Calculated properties

Q: What does r2SCAN give for Al2ScYN4 [R3m, no. 160]?
A: The formation energy is -1.60 eV/atom.

Q: What does r2SCAN give for Ir3Mg3Y2La [Amm2, no. 38]?
A: The formation energy is -0.68 eV/atom.

Task: estimate the r2SCAN result for ZnCu2 [Cmmm, no. 65].
Answer: formation energy -0.08 eV/atom

Task: estimate the revPBE+D3 result for cerium tetraboride [P4/mbm, no. 127].
Answer: formation energy -0.66 eV/atom